Calculated properties

Ca2Ni3CuGa4 in P-4m2
functional: r²SCAN
quadrupole coupling size (Cu): 24.5 MHz
highest NQR line (Cu): 12.2 MHz